PET-OMat, harmonic, on a structure that the potential relaxed and DFT didn't run on Ca1 Ir2 O5 (#136) finished: upper edge divided by lower edge of the lowest-frequency gap in the phonon spectrum computed with a machine-learning force field (1 without a gap) = 1.1, E_ZP (ML potential) = 67.3 meV/atom, harmonic lattice entropy at 298 K from ML force field phonons = 150.4 J/(mol K)
DFT (r2SCAN) run on Ni₃Sn₄ (Sn → Pb substitution at 5 of 12 Sn sites) (remark: it fails the test of stability) finished: volume change vs. the unreacted elements = -11.25 %, formation energy (E_form) = -0.0940 eV/atom, reaction energy for formation from competing phases = 0.1106 eV/atom
PBEsol+DMFT run on SrRu2GeAs (I4mm), +1% biaxial strain in the (001) plane finished: coefficient of the T-linear term in the electronic heat capacity = 6.130 mJ/(mol K²)
ab initio molecular dynamics (r²SCAN, at a learned potential's melting point) run on YGe3 (Cmcm) finished: latent heat of fusion (AIMD) = 88.4 kJ/mol, (V_liquid − V_solid)/V_solid at T_m = 7.4 %, volume of the solid at the calculated melting point from ab initio molecular dynamics = 21.78 Å^3/atom, ρ_liq at the calculated T_m (AIMD) = 5.44 g/cc, mean self-diffusion coefficient D of the liquid at the calculated melting temperature from ab initio molecular dynamics = 1.9 10⁻⁵ cm²/s, N(E_F) of the liquid at the calculated T_m (AIMD) = 0.45 per eV and atom
PBEsol+DMFT run on Sc5Co4Pd (P4/mmm) finished: coefficient of the T-linear term in the electronic heat capacity = 16.53 mJ/(mol K²)
DFT (r2SCAN) run on Ag1 F4 La1 (#123) finished: lowest optical phonon frequency at Γ (imaginary shown as negative) = 79.95 cm^-1, orientation-averaged linear thermal expansion coefficient α_L(300 K) = 19.23 10⁻⁶/K, linear thermal expansivity normal to the c-axis at 300 K = 14.81 10⁻⁶/K, linear expansion coefficient α_∥c at 300 K = 28.09 10⁻⁶/K, Grüneisen parameter at 300 K = 1.774, constant-pressure heat capacity at 300 K = 141.24 J/(mol K)
r²SCAN+rVV10 run on aluminum selenide (Al₂Se₃) (#44) finished: constant-volume heat capacity (Cv, 50 K) = 36.0 J/(mol K), constant-volume heat capacity (Cv, 100 K) = 67.0 J/(mol K), constant-volume heat capacity (Cv, 200 K) = 99.5 J/(mol K), constant-volume heat capacity (Cv, 298 K) = 111.5 J/(mol K), constant-volume heat capacity (Cv, 600 K) = 121.0 J/(mol K), constant-volume heat capacity (Cv, 1000 K) = 123.5 J/(mol K) [measured: Al2Se3 (monoclinic, Cc): heat capacity 118 J/(mol K) (298.15 K)]
PBEsol+DMFT run on Ti6Al2O (P-3m1), at 6 GPa finished: coefficient of the T-linear term in the electronic heat capacity = 22.374 mJ/(mol K²)
r²SCAN+rVV10 run on As2 Bi2 Sr1 (#166) finished: E above hull = 138 meV/atom, cohesive energy = 3.06 eV/atom, DOS at the Fermi level = 0.30 per eV per atom, bare electronic specific heat coefficient γ = 3.50 mJ/(mol K²), D_calc = 7.24 g/cc, formation energy per atom including spin-orbit coupling = -0.405 eV/atom
DFT (r2SCAN) run on Ba1 Mg2 Sn4 (#71) finished: E above hull = 91 meV/atom, cohesive energy = 2.97 eV/atom, DOS at the Fermi level = 0.26 per eV per atom, bare electronic specific heat coefficient γ = 4.27 mJ/(mol K²), D_calc = 5.21 g/cc, formation energy per atom including spin-orbit coupling = -0.325 eV/atom
PBEsol+DMFT run on Mo1 Nb2 Ru1 (#123) finished: coefficient of the T-linear term in the electronic heat capacity = 4.064 mJ/(mol K²)
PBEsol+DMFT run on Al2 Co1 (#70), cell parameters taken from CoCd₂ finished: coefficient of the T-linear term in the electronic heat capacity = 16.755 mJ/(mol K²)
DFT (r2SCAN) run on SrCuP (P-6m2) finished: entropy at 298.15 K = 99.00 J/(mol K)
r²SCAN+rVV10 run on a-Ga₀.₁As₀.₁₆Te₀.₇₄ (remark: a learned potential made the glass) finished: S_vib(300 K) = 5.79 k_B per atom, zero-point vibrational energy (ZPVE) = 19.4 meV/atom
PBEsol+DMFT run on Ag1 Pd1 Sc2 (#225) finished: coefficient of the T-linear term in the electronic heat capacity = 7.372 mJ/(mol K²)
r²SCAN+rVV10 run on Ba1 Bi1 Mg1 Sb1 (#139) finished: E above hull = 85 meV/atom, cohesive energy = 3.17 eV/atom, DOS at the Fermi level = 0.18 per eV per atom, bare electronic specific heat coefficient γ = 1.64 mJ/(mol K²), D_calc = 6.21 g/cc, formation energy per atom including spin-orbit coupling = -0.814 eV/atom
DFT (r2SCAN) run on LaPdAuSn2 (P21/m) finished: E above hull = 34 meV/atom, cohesive energy = 4.35 eV/atom, DOS at the Fermi level = 0.44 per eV per atom, bare electronic specific heat coefficient γ = 5.15 mJ/(mol K²), D_calc = 9.51 g/cc, formation energy per atom including spin-orbit coupling = -0.766 eV/atom
DFT (r2SCAN) run on Ti4AuInN2 (P-6m2) finished: E above hull = 18 meV/atom, cohesive energy = 5.48 eV/atom, DOS at the Fermi level = 0.55 per eV per atom, bare electronic specific heat coefficient γ = 10.32 mJ/(mol K²), D_calc = 7.97 g/cc, formation energy per atom including spin-orbit coupling = -1.226 eV/atom
DFT (r2SCAN) run on Al1 Ga1 Ir4 Sc2 (#123) finished: E above hull = 0.0 meV/atom, cohesive energy = 6.36 eV/atom, DOS at the Fermi level = 0.07 per eV per atom, bare electronic specific heat coefficient γ = 1.36 mJ/(mol K²), D_calc = 13.27 g/cc, formation energy per atom including spin-orbit coupling = -0.959 eV/atom
r²SCAN+rVV10 run on Au1 I2 K5 O2 (#55) finished: vibrational contribution to the entropy at 50 K = 65 J/(mol K), vibrational contribution to the entropy at 100 K = 166 J/(mol K), vibrational contribution to the entropy at 200 K = 306 J/(mol K), vibrational contribution to the entropy at 298 K = 397 J/(mol K), vibrational contribution to the entropy at 600 K = 566 J/(mol K), vibrational contribution to the entropy at 1000 K = 692 J/(mol K)
DFT (r2SCAN) run on Mn1 Se3 Zn2 (#9) finished: vibrational contribution to the entropy at 50 K = 30.0 J/(mol K), vibrational contribution to the entropy at 100 K = 81.6 J/(mol K), vibrational contribution to the entropy at 200 K = 164.4 J/(mol K), vibrational contribution to the entropy at 298 K = 219.6 J/(mol K), vibrational contribution to the entropy at 600 K = 321.0 J/(mol K), vibrational contribution to the entropy at 1000 K = 397.2 J/(mol K)
PBEsol+DMFT run on MnP-type nickel germanide (NiGe) finished: coefficient of the T-linear term in the electronic heat capacity = 1.422 mJ/(mol K²)
r²SCAN+rVV10 run on a-Al₀.₅₆B₀.₂₂Y₀.₂₂O₁.₅ (remark: a learned potential made the glass) finished: S_vib(300 K) = 1.77 k_B per atom, zero-point vibrational energy (ZPVE) = 92.9 meV/atom
r²SCAN+rVV10 run on Ba1 Bi2 (#11) finished: E above hull = 0.0 meV/atom, cohesive energy = 3.26 eV/atom, DOS at the Fermi level = 0.12 per eV per atom, bare electronic specific heat coefficient γ = 0.84 mJ/(mol K²), D_calc = 8.22 g/cc, formation energy per atom including spin-orbit coupling = -0.823 eV/atom
DFT (r2SCAN) run on Sr2AgGa5 (Cmcm) finished: E above hull = 56 meV/atom, cohesive energy = 3.02 eV/atom, DOS at the Fermi level = 0.34 per eV per atom, bare electronic specific heat coefficient γ = 6.40 mJ/(mol K²), D_calc = 5.85 g/cc
DFT (r2SCAN) run on YCu2As2O4Te2 (C2/m) finished: E above hull = 85 meV/atom, cohesive energy = 4.43 eV/atom, DOS at the Fermi level = 0.18 per eV per atom, bare electronic specific heat coefficient γ = 4.8 mJ/(mol K²), D_calc = 5.77 g/cc, formation energy per atom including spin-orbit coupling = -1.377 eV/atom
DFT (r2SCAN) run on Ga1 Ge5 La1 Mn6 (#38) finished: E above hull = 100 meV/atom, cohesive energy = 3.76 eV/atom, DOS at the Fermi level = 0.35 per eV per atom, bare electronic specific heat coefficient γ = 10.7 mJ/(mol K²), D_calc = 6.95 g/cc
DFT (r2SCAN) run on Mg2 Sc1 Zr4 (#65) finished: E above hull = 105 meV/atom, cohesive energy = 4.24 eV/atom, DOS at the Fermi level = 0.83 per eV per atom, bare electronic specific heat coefficient γ = 13.72 mJ/(mol K²), D_calc = 4.57 g/cc
r²SCAN+rVV10 run on Cd4TeS3 (R3m) finished: constant-volume heat capacity (Cv, 50 K) = 78.4 J/(mol K), constant-volume heat capacity (Cv, 100 K) = 132.0 J/(mol K), constant-volume heat capacity (Cv, 200 K) = 176.0 J/(mol K), constant-volume heat capacity (Cv, 298 K) = 188.0 J/(mol K), constant-volume heat capacity (Cv, 600 K) = 196.8 J/(mol K), constant-volume heat capacity (Cv, 1000 K) = 198.4 J/(mol K)
PBEsol+DMFT run on Co2Si (Fm-3m) finished: coefficient of the T-linear term in the electronic heat capacity = 16.962 mJ/(mol K²)
DFT (r2SCAN) run on skutterudite BaRu₄Sb₁₂ finished: E above hull = 0.0 meV/atom, cohesive energy = 3.79 eV/atom, DOS at the Fermi level = 0.38 per eV per atom, bare electronic specific heat coefficient γ = 15.1 mJ/(mol K²), D_calc = 8.07 g/cc, formation energy per atom including spin-orbit coupling = -0.389 eV/atom [measured: Sommerfeld coefficient 9 mJ/(mol K²) (filled skutterudite, C/T extrapolated to 0 K)]
DFT (r2SCAN) run on CuHgCr4S8 (F-43m) finished: E above hull = 22 meV/atom, cohesive energy = 3.85 eV/atom, DOS at the Fermi level = 0.38 per eV per atom, bare electronic specific heat coefficient γ = 12.6 mJ/(mol K²), D_calc = 4.73 g/cc, formation energy per atom including spin-orbit coupling = -0.855 eV/atom